* TaMoCr2C2 (Pm): DFT (PBEsol) volume of the unit cell 67.60 Å³, number of atoms in the cell 6
* AuTi2 (I4/mmm): DFT (PBEsol) volume of the unit cell 99.47 Å³, number of formula units Z 2
* InBiOTe (P4/nmm): PBE+D4 volume of the unit cell 192.7 Å³, number of formula units Z 2
* ZnCdMgO3 (Cm): SevenNet-0 (machine-learned potential) volume of the unit cell (Z = 4) 330.0 Å³